DFT results

Task: estimate the PET-OMat-S (machine-learned potential) result for Bi2 O6 Sr1 [P-31m, #162].
Answer: unit cell volume 151.0 Å³ and number of atoms in the cell 9

Q: What does r²SCAN+rVV10 give for Co(IO3)3 [R3]?
A: The unit cell volume (hexagonal axes, Z = 3) is 680.2 Å³ and the volume per atom is 17.44 Å³.

Task: estimate the r²SCAN+rVV10 result for S4 Tc1 V1 [Pbcm, #57].
Answer: unit cell volume 414.7 Å³, number of formula units Z 4 and volume per atom 17.28 Å³

Task: estimate the r2SCAN result for Cd7 S8 Zn1 [P3m1, #156].
Answer: unit cell volume 394.5 Å³ and number of formula units Z 1